Computed values

PbAs₂Te₄ (P2₁/m) by HSE06 → calculated band gap 0.76 eV
Ta₂GeC (R3m) by r2SCAN → calculated band gap 0.00 eV